First-principles data

CaSb2F12 (space group P-1)
functional: r2SCAN+rVV10
isochoric specific heat at 298 K: 0.591 J/(g K)

tetragonal Zn4O3Se (space group I-42m, no. 121)
functional: GGA-PBEsol
formation energy: -1.18 eV/atom

Ag2Au8Al3 (space group Cmmm)
functional: r²SCAN
nearest neighbours (Au–Al): 2.58 Å
nearest neighbours (Ag–Au): 2.82 Å

YOF, Na migration by the interstitial mechanism, rhombohedral, charge +1
functional: r²SCAN
remark: this method missed its lab check
migration barrier (within the (0 0 1) plane): 3.35 eV

triclinic Mn3CoLa4O12 (space group P-1, no. 2)
functional: r2SCAN+U
nearest neighbours (Mn–O): 1.92 Å
nearest neighbours (Co–O): 2.06 Å
nearest neighbours (La–O): 2.41 Å

monoclinic Y6Ge2TeS3 (space group C2/m, no. 12)
functional: r²SCAN
interband ε2 (3 eV): 7.4
interband ε2 (5 eV): 7.1

orthorhombic Cu2Mo(NH3)4(CN)8 (space group Fdd2, no. 43)
functional: r2SCAN+rVV10 shifted to the HSE06 gap
refractive index at 589 nm (along a): 1.76
refractive index at 589 nm (along b): 1.75
refractive index at 589 nm (along c): 1.80

orthorhombic NbMnTe2 (space group Cmce, no. 64)
functional: r2SCAN+rVV10
states at Fermi level with spin-orbit coupling: 0.25 per eV per atom

trigonal Ni2CoNb3Si3 (space group P3m1, no. 156)
functional: r²SCAN
remark: doubtful: the average over energy may be far from the value at the Fermi level itself, and can even change the other way
density of states within about 0.2 eV of the Fermi level: 0.433 states/eV per atom

rhombohedral Zn2Cu2PdTi2 (space group R-3m, no. 166), (10-11) face, t_film = 7.2 Å
functional: PBEsol+DMFT
largest lasting moment of a d shell in the paramagnet: 0.401 μB
largest instantaneous moment of a d shell: 1.761 μB
mass enhancement of the quasiparticles: 1.274

Ca2Ni3RhSb4 (space group P-4m2)
functional: r²SCAN
reflectance (450 nm): 38 %
reflectance (550 nm): 42 %
reflectance (633 nm): 51 %
reflectance (650 nm): 52 %

amorphous Nd0.8Sc0.2O1.5 on GaN
functional: r2SCAN with hybrid band edges
remark: a learned potential made the glass; this method failed a lab check: barrier for electrons; 4f levels left out
electron barrier: 1.85 eV

orthorhombic TaTiSi (space group Fddd, no. 70)
functional: r²SCAN
volume: 15.8 Å³/atom

trigonal OsAcNaO6 (space group P312, no. 149)
functional: r²SCAN
electron density of states mass: 1.1 m_e
effective density of conduction states at 300 K: 3e+19 per cm³
distance to the next conduction band: 0.38 eV
hole mass: 6.2 m_e
hole density of states mass: 11 m_e
effective density of valence states at 300 K: 8.6e+20 per cm³

Sr2Pd3Sn4 (space group Fmmm)
functional: r²SCAN
states at Fermi level with spin-orbit coupling: 0.48 per eV per atom

orthorhombic Rh3Fe (space group Cmmm, no. 65)
functional: r²SCAN
states at the Fermi level per eV per atom of its element (Fe 3d): 0.66
states at the Fermi level per eV per atom of its element (Rh 4d): 0.91